Within r²SCAN, La6AgIn (space group I4/mmm) is found to have an electrons per atom (filled shells, La 5d) of 2.3, a band centre from the Fermi level (filled shells, La 5d) of -1.04 eV, an electrons per atom (filled shells, La 4f) of 0.1, a band centre from the Fermi level (filled shells, La 4f) of -0.73 eV, an electrons per atom (filled shells, Ag 4d) of 9.8 and a band centre from the Fermi level (filled shells, Ag 4d) of -4.76 eV.
Within r2SCAN+rVV10, Cs3Pb2NpS6 (space group C2/m) is found to have an electrons per atom (filled shells, Cs 5p) of 6.0, a band centre from the valence band top (filled shells, Cs 5p) of -8.47 eV, an electrons per atom (filled shells, Pb 6s) of 1.9, a band centre from the valence band top (filled shells, Pb 6s) of -6.54 eV, an electrons per atom (filled shells, Pb 6p) of 1.5 and an electrons per atom (filled shells, Np 6d) of 2.5.
Within r²SCAN, YPd12Bi3 (space group P4/mmm, no. 123) is found to have an electrons per atom (filled shells, Bi 6p) of 3.0 and a band centre from the Fermi level (filled shells, Bi 6p) of -4.72 eV.
Sc4RhGa2Al (space group R-3m, no. 166) was studied in r²SCAN, where its electrons per atom (filled shells, Ga 4p) equals 2.5, its band centre from the Fermi level (filled shells, Ga 4p) equals -2.76 eV, its electrons per atom (filled shells, Al 3p) equals 2.3 and its band centre from the Fermi level (filled shells, Al 3p) equals -2.81 eV.